Q: What does r2SCAN meta-GGA give for Ta6Zn7 (R-3m)?
A: The lattice vibrational free energy at 50 K is 29 meV atom⁻¹, the lattice vibrational free energy at 100 K is 26 meV atom⁻¹, the lattice vibrational free energy at 200 K is 7 meV atom⁻¹, the lattice vibrational free energy at 298 K is -23 meV atom⁻¹, the lattice vibrational free energy at 600 K is -157 meV atom⁻¹ and the lattice vibrational free energy at 1000 K is -396 meV atom⁻¹.

Q: What does r²SCAN+rVV10 with HSE06 band edges give for F replacing O in leiteite zinc metaarsenite (4e site (0.5, 0.24, 0.69))?
A: The zero-phonon energy for hole capture at a centre of charge 0 is 3.06 eV, the relaxation energy for hole capture in charge state 0 is 1.27 eV, the average vibrational quantum for hole capture by a center of charge 0 is 51 meV, the Huang–Rhys factor (lower bound) for hole capture in the 0 charge state is 24.6, the classical barrier height E_b for nonradiative h⁺ capture at q = 0 is 0.64 eV and the PL band maximum ħω_max for radiative capture of a VBM hole in charge state 0 is 1.80 eV.

Task: estimate the PET-OMAD-S (machine-learned potential) result for SnPTe₃ (Pm) (ordering with Pm symmetry, 50% of pairs unlike).
Answer: E − E(P21/m ordering) 11.25 meV atom⁻¹

Q: What does BEEF-vdW give for Pb₂RhRuBa₂ (P4̄m2)?
A: The wavenumber of the lowest-lying optical phonon at the Brillouin zone centre (negative if imaginary) is 49.92 cm^-1.

Task: estimate the r²SCAN+rVV10 result for InSnAgSe₃ (Cmcm).
Answer: E_form -0.45 eV atom⁻¹

Task: estimate the r²SCAN+rVV10 result for cubic cobalt diselenide (Pa3̄).
Answer: calculated band gap E_g 0.00 eV
In experiments on it, the band gap is 0 eV (pyrite, a metal, no gap).

Task: estimate the HSE06 hybrid DFT result for CrK₂I₄ (I4/mmm).
Answer: max abs(m) in Cr atomic spheres 3.80 μ_B

Q: What does r²SCAN+rVV10 give for YCa₂Se₃ (P3̄m1)?
A: The imaginary part of the interband dielectric function at 0.5 eV is 0.01, the imaginary part of the interband dielectric function at 0.75 eV is 0.03, the imaginary part of the interband dielectric function at 1 eV is 13, the imaginary part of the interband dielectric function at 1.25 eV is 7.7, the imaginary part of the interband dielectric function at 1.5 eV is 2.9 and the imaginary part of the interband dielectric function at 2 eV is 0.70.

Task: estimate the r²SCAN+rVV10 result for NiFr₂Se₂ (Immm).
Answer: V/N 31.6 Å³/atom

Q: What does r²SCAN+rVV10 give for amorphous Sb56Te44 (remark: a learned potential made the glass; this method failed its lab check; its conductivities tend to be low)?
A: The vibrational thermal conductivity at 600 K in the Allen–Feldman model is 0.162 W/m-K.

Q: What does r2SCAN meta-GGA give for CuCaN (P4₂/mmc)?
A: The n-type DOS effective mass is 0.32 mₑ, the 300 K effective density of conduction-band states N_C is 4.6e+18 cm⁻³, the energy separation between the two lowest conduction bands is 0.00 eV, the hole eff. mass is 1.5 mₑ, the density of states effective mass of holes is 7.4 mₑ and the effective valence band density of states (300 K) is 5.1e+20 cm⁻³.

Q: What does r2SCAN meta-GGA give for scandium zirconate (P1̄)?
A: The E_above_hull is 20 meV atom⁻¹, the E_coh is 7.32 eV atom⁻¹ and the crystallographic density D_x is 4.81 g/cm^3.

Task: estimate the r2SCAN meta-GGA result for Ca3Mg2Al (P4/mmm).
Answer: N_3d(E_F) of Ca in states/(eV·Ca atom) 0.61 and N_3p(E_F) of Al in states/(eV·Al atom) 0.55

Q: What does r²SCAN+U give for Mg5NiO6 (C2/m)?
A: The separation of the two highest valence bands in the VBM spin channel is 0.00 eV.

Q: What does SevenNet-l3i5 (machine-learned potential) give for Mn₃Ir₃CrV (P6̄m2) ([112̄0] axis strained uniaxially by -2%)?
A: The wavenumber of the lowest-lying optical phonon at the Brillouin zone centre (negative if imaginary) is -26.42 cm^-1.

Q: What does r²SCAN+rVV10 give for Ca2SnSb4 (P-4m2)?
A: The mean energy of the filled antimony 5p states measured from the Fermi level is -2.48 eV.